DFT results

With r2SCAN, we obtain for monoclinic RaSnCl$_{5}$F (Cm, monoclinic) a formation enthalpy of -2.1 eV/atom.

With HSE06, we obtain for hexagonal Ti$_{2}$NbCu$_{3}$ (P$\bar{6}$m2, hexagonal) (remark: doubtful: it includes the strain energy of another functional's geometry) a formation enthalpy of 0.3 eV/atom.

As measured, Ag0.5Au0.5 (alloy, Fm-3m) has a formation enthalpy of -0.95 kcal/mol (solid solution). Calculations on AuAg (Pmma) with PBEsol yield a formation enthalpy of -0.1 eV/atom.

With r2SCAN, we obtain for monoclinic Sr$_{3}$Ca$_{2}$Rh$_{2}$ (C2/m, monoclinic) a formation enthalpy of -0.2 eV/atom.

Calculations on tetragonal Ag$_{2}$BeSiS$_{4}$ (I$\bar{4}$, tetragonal) with r²SCANh yield a formation enthalpy of -0.7 eV/atom.

Calculations on hexagonal Sr$_{2}$Pd$_{12}$Ga$_{7}$ (P$\bar{6}$, hexagonal) with r2SCAN yield a formation enthalpy of -0.7 eV/atom.

With r²SCAN+rVV10, we obtain for triclinic Sr$_{2}$InSe$_{4}$ (P$\bar{1}$, triclinic) a formation enthalpy of -1.6 eV/atom.

With r2SCAN, we obtain for tetragonal V$_{5}$Fe$_{4}$Ru (P4/mmm, tetragonal) a formation enthalpy of -0.1 eV/atom.